First-principles data

| formula | symmetry | theory | remark | result |
|---|---|---|---|---|
| rhombohedral Ni2MnFe3(PO4)6 | No. 146 | r2SCAN+U | - | stiffness coefficient c11 233 GPa; stiffness coefficient c12 107 GPa; stiffness coefficient c13 82.9 GPa; stiffness coefficient c33 203 GPa; stiffness coefficient c44 47.1 GPa; stiffness coefficient c14 0.5 GPa |
| monoclinic Ag2ZrSe2S | No. 12 | r2SCAN | elastically unstable | stiffness coefficient c44 2.8 GPa; stiffness coefficient c55 26.1 GPa; stiffness coefficient c66 1.7 GPa; stiffness coefficient c15 12.5 GPa; stiffness coefficient c25 10.5 GPa; stiffness coefficient c35 15.4 GPa |
| triclinic CaAl2B28 | No. 1 | r2SCAN | - | stiffness coefficient c24 39.0 GPa; stiffness coefficient c25 2.2 GPa; stiffness coefficient c26 17.5 GPa; stiffness coefficient c34 12.1 GPa; stiffness coefficient c35 -23.8 GPa; stiffness coefficient c36 -2.4 GPa |
| monoclinic Tl2ScSbTe4 | No. 10 | r2SCAN+rVV10 | - | stiffness coefficient c11 72.5 GPa; stiffness coefficient c12 18.7 GPa; stiffness coefficient c13 28.0 GPa; stiffness coefficient c22 70.7 GPa; stiffness coefficient c23 26.9 GPa; stiffness coefficient c33 53.3 GPa |
| monoclinic Ba6As2PN | No. 14 | r2SCAN+rVV10 | - | stiffness coefficient c46 2.0 GPa |
| monoclinic CaLa2YSe4 | No. 10 | r2SCAN+rVV10 | - | stiffness coefficient c44 61.9 GPa; stiffness coefficient c55 61.6 GPa; stiffness coefficient c66 42.2 GPa; stiffness coefficient c15 -26.0 GPa; stiffness coefficient c25 26.7 GPa; stiffness coefficient c35 -0.3 GPa |
| orthorhombic TiPdAu2 | No. 59 | r2SCAN | - | stiffness coefficient c11 276 GPa; stiffness coefficient c12 117 GPa; stiffness coefficient c13 116 GPa; stiffness coefficient c22 297 GPa; stiffness coefficient c23 127 GPa; stiffness coefficient c33 271 GPa |
| LiGaSi | F-43m | r2SCAN | - | stiffness coefficient c11 126 GPa; stiffness coefficient c12 37.0 GPa; stiffness coefficient c44 64.4 GPa |
| trigonal TmH3 | - | r2SCAN | - | stiffness coefficient c11 208 GPa; stiffness coefficient c12 59.0 GPa; stiffness coefficient c13 22.0 GPa; stiffness coefficient c33 191 GPa; stiffness coefficient c44 45.6 GPa; stiffness coefficient c14 -1.9 GPa |
| triclinic La2Ru2Ga3 | No. 2 | r2SCAN | - | stiffness coefficient c45 -1.0 GPa; stiffness coefficient c46 1.7 GPa; stiffness coefficient c56 -13.9 GPa |
| tetragonal BiCu2GaSe4 | No. 121 | r2SCAN+rVV10 | elastically unstable | stiffness coefficient c11 75.6 GPa; stiffness coefficient c12 61.2 GPa; stiffness coefficient c13 53.7 GPa; stiffness coefficient c33 70.4 GPa; stiffness coefficient c44 -3.8 GPa; stiffness coefficient c66 6.9 GPa |
| hexagonal Cs3O | No. 193 | r2SCAN+rVV10 | elastically unstable | stiffness coefficient c11 3.2 GPa; stiffness coefficient c12 1.7 GPa; stiffness coefficient c13 0.5 GPa; stiffness coefficient c33 19.1 GPa; stiffness coefficient c44 -0.5 GPa |
| orthorhombic Sc7Co2Te2 | No. 44 | r2SCAN | - | stiffness coefficient c44 29.8 GPa; stiffness coefficient c55 34.4 GPa; stiffness coefficient c66 47.4 GPa |
| trigonal Bi3Mn4O12(NO3) | No. 149 | r2SCAN+U+rVV10 | - | stiffness coefficient c11 227 GPa; stiffness coefficient c12 85.4 GPa; stiffness coefficient c13 53.9 GPa; stiffness coefficient c33 118 GPa; stiffness coefficient c44 21.3 GPa; stiffness coefficient c15 8.4 GPa |
| orthorhombic ZrNiRhAu | No. 47 | r2SCAN | - | stiffness coefficient c11 284 GPa; stiffness coefficient c12 154 GPa; stiffness coefficient c13 153 GPa; stiffness coefficient c22 295 GPa; stiffness coefficient c23 146 GPa; stiffness coefficient c33 284 GPa |
| Na3GaSe3 | P21/c | r2SCAN+rVV10 | - | stiffness coefficient c11 41.1 GPa; stiffness coefficient c12 14.1 GPa; stiffness coefficient c13 19.3 GPa; stiffness coefficient c22 40.6 GPa; stiffness coefficient c23 18.9 GPa; stiffness coefficient c33 41.3 GPa |